Computed values

Formula & Symmetry & Functional & Result \\
\hline
KNa3SiO4 & P-1 & DFT-r2SCAN & unit cell volume (18 atoms) 238.5 Å³ \\
Zn3S2Se & Cmc21 & DFT-PBEsol & unit cell volume 485.3 Å³; number of atoms in the cell 24 \\
La2Ti2GeO9 & C2/m & DFT-PBEsol & unit cell volume 707.2 Å³; number of formula units Z 4; volume per atom 12.63 Å³ \\
CuCd2GaSe2S2 & Cm & r2SCAN+rVV10 & volume of the conventional unit cell 368.6 Å³; number of formula units Z 2 \\
FeGaGe2 & Cmcm & DFT-r2SCAN & cell volume (160 atoms) 2954 Å³ \\
Ta2V2Si4As3P & I4mm & DFT-HSE06 & conventional cell volume 353.1 Å³; number of formula units Z 2 \\
InGaAsBi & Pmm2 & PET-MAD-S 1.6 (machine-learned potential) & volume of the conventional unit cell (Z = 1) 120.5 Å³ \\
Ca2InCuP2 & P-6m2 & r2SCAN+SOC & volume of the unit cell 129.5 Å³; number of formula units Z 1 \\
NiCm2SnO6 & P21/c & r2SCAN+U & cell volume (20 atoms) 250.4 Å³; volume per atom 12.52 Å³ \\
Ba4O(O2)3 & P4mm & PBE0 & conventional cell volume 196.1 Å³; number of atoms in the cell 11 \\
FePd3 & I4/mmm & DFT-PBEsol & unit cell volume 111.8 Å³; number of formula units Z 2; volume per atom 13.97 Å³ \\
Fe4CoNi3 & P4mm & MACE-MPA-0 (machine-learned potential) & unit cell volume 92.15 Å³; number of atoms in the cell 8; volume per atom 11.52 Å³ \\
Ti2NbAl5 & Pmmm & MS-PBEl & cell volume (8 atoms) 129.3 Å³ \\
Ca5Pb4Al & P4/mmm & DFT-HSE06 & conventional cell volume (10 atoms) 292.5 Å³ \\
C15 HoIr2 & - & BLYP & unit cell volume 451.7 Å³; number of formula units Z 8; volume per atom 18.82 Å³ \\
CdTeMoO6 & P-421m & rev-vdW-DF2 & unit cell volume (18 atoms) 254.5 Å³ \\
HfFe3Ag2As4 & Pm & r2SCAN+rVV10 & unit cell volume 1321 Å³; number of formula units Z 8 \\
InSbSe & Pm & HSE06+D3 & conventional cell volume 204.1 Å³; number of atoms in the cell 6 \\
PdPt4Ag4 & I4/mmm & DFT-r2SCAN & cell volume V (Z = 2) 288.7 Å³ \\
PdRuGe & P63/mmc & DFT-PBEsol & volume of the unit cell (Z = 2) 84.44 Å³; volume per atom 14.07 Å³ \\
ordered HgSi0.25Ge0.75 & R3m & r2SCAN+SOC & cell volume V (hexagonal axes, 24 atoms) 625.3 Å³; volume per atom 26.05 Å³ \\
δ′-niobium(III) nitride & P63/mmc & DFT-PBE & unit cell volume (Z = 2) 42.85 Å³; volume per atom 10.71 Å³ \\
ScPd2Be2Al & Cmmm & DFT-r2SCAN & volume of the unit cell 171.0 Å³; number of formula units Z 2 \\
MnPd6Sb & P4/mmm & DFT-r2SCAN & unit-cell volume 124.6 Å³; number of atoms in the cell 8 \\